DFT results

[r2SCAN+U] CaMg30TiO32 (P4/mmm, #123): quadrupole coupling size (Ti) = 31.2 MHz, highest NQR line (Ti) = 6.49 MHz
[r2SCAN with HSE06 band edges] MgZnS2 (Pmc21, #26), point defect Fe_{Mg}: zero phonon line (electron capture at charge +1) = 2.44 eV, relaxation energy (electron capture at charge +1) = 0.34 eV, mean phonon energy (electron capture at charge +1) = 35 meV, lower bound on the Huang Rhys factor (electron capture at charge +1) = 9.7, classical barrier to nonradiative capture (electron capture at charge +1) = 3.20 eV, emission peak if radiative (electron capture at charge +1) = 2.10 eV
[DFT-r2SCAN] KSc2NbO6 (C2/m, #12): computed smallest direct gap = 3.762 eV
[DFT-HSE06] Zn3WN4 (Pmn21, #31): magnetic moment = 0.00 μB/atom
[r2SCAN+rVV10 with HSE06 band edges] In(110) [I4/mmm]/RbI(110) [Fm-3m] interface, coincidence cell 3 (remark: this method failed a lab check: a barrier's change between two metals on one substrate): electron barrier = 2.05 eV, hole barrier = 2.56 eV
[r2SCAN+rVV10] CdSe6Br2 (C2/m, #12): layer thickness between outermost nuclei = 3.80 Å, layer spacing in the crystal = 6.65 Å, shortest contact between layers = 3.55 Å
[DFT-r2SCAN] Ba2PdIrO6 (C2/m, #12): mean Bader basin volume (Ba) = 23.6 Å³, mean Bader basin volume (Pd) = 11.4 Å³, mean Bader basin volume (Ir) = 11.9 Å³, mean Bader basin volume (O) = 13.3 Å³
[DFT-r2SCAN] CoAg2Zn5 (I4/mmm): volume = 14.2 Å³/atom
[DFT-r2SCAN] Au5Bi (Cmmm): states at the Fermi level per eV per atom of its element (Au 5d) = 0.088, states at the Fermi level per eV per atom of its element (Bi 6s) = 0.030, states at the Fermi level per eV per atom of its element (Bi 6p) = 0.51
[r2SCAN+rVV10] PdC10N2H8Cl4 (P-1, #2): electron density of states mass = 7.4 m_e, effective density of conduction states at 300 K = 5.1e+20 per cm³, distance to the next conduction band = 0.20 eV, hole mass = 4.5 m_e, hole density of states mass = 5.9 m_e, effective density of valence states at 300 K = 3.6e+20 per cm³
[DFT-r2SCAN] CsRbCl2 (P4/mmm, #123): formation energy = -2.21 eV/atom
[DFT-r2SCAN] Hf4CoGa3 (Pmm2, #25): shear modulus = 64.3 GPa, Young's modulus = 166 GPa, Poisson ratio = 0.29, density = 11.4 g/cm³, hydrostatic bulk modulus = 132 GPa, universal anisotropy index = 3.2
[DFT-HSE06] zincblende CdTe, nearest-neighbor P_{Te}–P_{Te} pair (remark: a lower state of P_Te–P_Te(+1) may be missing; the host may rearrange around P_Te(+1)): binding energy (positive if they attract) (P_Te(-1) + P_Te(+1) + h⁺ → P_Te–P_Te(+1)) = 1.06 eV
[r2SCAN with hybrid band edges] InAs channel with an a-Mg0.8P0.2O1.3 dielectric (remark: a learned potential made the glass; this method failed its lab check): electron barrier = 3.631 eV, hole barrier = 3.005 eV
[DFT-r2SCAN] Ta2Fe3Al (P63/mmc): shear modulus = 111 GPa, Young's modulus = 279 GPa, Poisson ratio = 0.25, density = 11.3 g/cm³, hydrostatic bulk modulus = 188 GPa, universal anisotropy index = 0.45
[DFT (LDA)] Ba5Nb4O15 (P-3m1, #164) (remark: of the electrons alone, at long wavelengths): refractive index = 2.28, birefringence = 0.132
[PET-OMat-S (machine-learned potential)] AgCu2Sn4 (R-3m): bulk modulus = 60 GPa
[DFT-r2SCAN] BaIr4Ge6 (I-42m, #121): colour CIELAB (L*) = 74, colour CIELAB (a*) = 0.00, colour CIELAB (b*) = -1, colour CIELAB (C*) = 1
[DFT-r2SCAN] LaAu8Al4 (I4/mmm, #139): electrons per atom (filled shells, Al 3p) = 2.5, band centre from the Fermi level (filled shells, Al 3p) = -4.27 eV
[r2SCAN+rVV10 with HSE06 band edges] Zn3In2Se6 (R3, #146), point defect V_{Se}, 3a site at x = 0, y = 0, z = 0.3, growth conditions giving the lowest defect formation energy (remark: further charges may be stable): formation energy with Fermi level in mid gap = 2.21 eV
[DFT-r2SCAN] SrCa5O6 (C2/m, #12): shear modulus = 76 GPa, Young's modulus = 186 GPa
[r2SCAN+rVV10] Sc2O3(100) [Ia-3] covered by W5Si3(100) [I4/mcm] (remark: this method failed a lab check: work of separation): work of separation = 2.04 J/m²
[DFT-r2SCAN] TbAl3(BO3)4 (R32), at 600 K: lattice thermal conductivity (a) = 5.2 W/(m K), lattice thermal conductivity (b) = 5.2 W/(m K), lattice thermal conductivity (c) = 5.0 W/(m K)
[DFT-r2SCAN] Ru2ZrGa(101) surface (P4/mmm, #123): surface energy = 2.34 J/m2
[DFT-r2SCAN] YRhP (P213, #198): sunlight absorbed by an opaque piece = 49 %, daylight through a 10 nm film = 24 %, mean interband ε2 from 800 to 2500 nm = 28
[DFT-HSE06] BaTl2S4 (Cccm): computed smallest direct gap = 2.485 eV, hole mass (harmonic mean over directions) = 0.782 m_e
[DFT-r2SCAN] Pd9Au2In (P4/mmm): states at the Fermi level per eV per atom of its element (Pd 4d) = 1.11, states at the Fermi level per eV per atom of its element (Au 5d) = 0.15, states at the Fermi level per eV per atom of its element (In 5s) = 0.14, states at the Fermi level per eV per atom of its element (In 5p) = 0.18
[r2SCAN+rVV10] stannite-type CuZn2InS4: bulk modulus = 79 GPa
[DFT-r2SCAN] Ti5Nb5As6 (Amm2, #38): interband ε2 (0.5 eV) = 98, interband ε2 (0.75 eV) = 56, interband ε2 (1 eV) = 44, interband ε2 (1.25 eV) = 38, interband ε2 (1.5 eV) = 36, interband ε2 (2 eV) = 24
[DFT-r2SCAN] YTaN2 (R-3m, #166): volume = 12.2 Å³/atom
[DFT-HSE06] Sr2SH2 (I4/mmm): formation energy = -1.20 eV/atom
[DFT-HSE06] Ca2CrNbO6 (Fm-3m, #225): computed least direct gap = 3.47 eV